Computed values

compound & space group & method & highest polar longitudinal optical phonon frequency [1/cm] \\
\hline
MnSc$_{2}$Se$_{2}$S$_{2}$ & No. 8 & r2SCAN and PBEsol+U & 360 \\
CdGeN$_{2}$ & No. 122 & r2SCAN & 809 \\
Ag2InGaS4 & I-4 & r2SCAN & 368 \\
CsNiI$_{3}$ & No. 194 & r2SCAN+U+rVV10 and HSE06 & 169 \\